{"compound": "AgMo3", "space_group": "P4/mmm", "method": "PBE", "cell volume V [Å³]": 65.79, "number of atoms in the cell": 4}
{"compound": "hexagonal LiIO3 (lithium iodate)", "space_group": "P63, no. 173", "method": "PBEsol", "cell volume V [Å³]": 128.2, "number of formula units Z": 2, "volume per atom [Å³]": 12.82}
{"compound": "tetragonal Ca2GaNaO4", "space_group": "I-42m, no. 121", "method": "LDA", "cell volume V [Å³]": 224.7, "number of formula units Z": 2}
{"compound": "triclinic NbO6SbTi", "space_group": "P-1, no. 2", "method": "PET-MAD-S 1.6 (machine-learned potential)", "cell volume V [Å³]": 221.7, "number of formula units Z": 2}
{"compound": "monoclinic Ba12Hf6O36TiZr5", "space_group": "C2/m, no. 12", "method": "r²SCAN", "cell volume V [Å³]": 1745, "number of formula units Z": 2, "volume per atom [Å³]": 14.54}
{"compound": "cubic LaZn", "space_group": "Pm-3m, no. 221", "method": "LDA", "cell volume V [Å³]": 48.43, "number of formula units Z": 1}
{"compound": "tetragonal La2SSe", "space_group": "P4/mmm, no. 123", "method": "r2SCAN+rVV10", "cell volume V [Å³]": 106.8, "number of formula units Z": 1}
{"compound": "Sr6NiRu2O12", "space_group": "C2/m", "method": "r2SCAN+U", "cell volume V [Å³]": 575.4, "number of formula units Z": 2}
{"compound": "CaF2", "space_group": "Fm-3m", "method": "PBEsol", "remark": "doubtful", "cell volume V [Å³]": 159.7, "number of atoms in the cell": 12}
{"compound": "monoclinic Cd3Se4Zn", "space_group": "Cm, no. 8", "method": "LDA", "cell volume V [Å³]": 413.7, "number of formula units Z": 2}
{"compound": "tetragonal S4SeZn5", "space_group": "I-4m2, no. 119", "method": "r²SCAN", "cell volume V (20 atoms) [Å³]": 403.4}
{"compound": "rhombohedral BaSSrTe", "space_group": "R3m, no. 160", "method": "PET-MAD-S 1.6 (machine-learned potential)", "cell volume V (hexagonal axes) [Å³]": 419.6, "number of formula units Z": 3}
{"compound": "tetragonal Hf3Si", "space_group": "I4/mmm, no. 139", "method": "N12", "cell volume V (8 atoms) [Å³]": 151.5}
{"compound": "tetragonal FePd3", "space_group": "I4/mmm, no. 139", "method": "HISS", "cell volume V [Å³]": 116.2, "number of formula units Z": 2, "volume per atom [Å³]": 14.52}
{"compound": "rhombohedral CdO6Rb2Se2", "space_group": "R-3m, no. 166", "method": "r²SCAN", "cell volume V (hexagonal axes) [Å³]": 565.6, "number of atoms in the cell": 33}
{"compound": "orthorhombic GaInPSb", "space_group": "P2221, no. 17", "method": "r²SCAN", "cell volume V [Å³]": 217.4, "number of formula units Z": 2, "volume per atom [Å³]": 27.17}
{"compound": "rhombohedral CaF2HgI2", "space_group": "R-3m, no. 166", "method": "WC", "cell volume V (hexagonal axes) [Å³]": 445.3, "number of atoms in the cell": 18}
{"compound": "cubic Cu3GdO3", "space_group": "Im-3, no. 204", "method": "r²SCAN", "cell volume V (Z = 8) [Å³]": 763.3}
{"compound": "cubic Ga4NbZr", "space_group": "F-43m, no. 216", "method": "PET-MAD-S 1.6 (machine-learned potential)", "cell volume V (24 atoms) [Å³]": 385.1}
{"compound": "orthorhombic ILa5Sb4", "space_group": "Immm, no. 71", "method": "r2SCAN+rVV10", "cell volume V (20 atoms) [Å³]": 692.2, "volume per atom [Å³]": 34.61}
{"compound": "orthorhombic In2N3Sc", "space_group": "Cmc21, no. 36", "method": "PBE", "cell volume V (24 atoms) [Å³]": 370.9, "volume per atom [Å³]": 15.45}
{"compound": "tetragonal U3Si (triuranium silicide)", "space_group": "P42/mmc, no. 131", "method": "r²SCAN", "cell volume V (8 atoms) [Å³]": 164.1}
{"compound": "tetragonal GeLi2PbS4", "space_group": "I-42m, no. 121", "method": "MS0", "cell volume V [Å³]": 332.1, "number of formula units Z": 2}
{"compound": "AgScPt2Ga2", "space_group": "P-3m1", "method": "PBEsol", "cell volume V (6 atoms) [Å³]": 96.82, "volume per atom [Å³]": 16.14}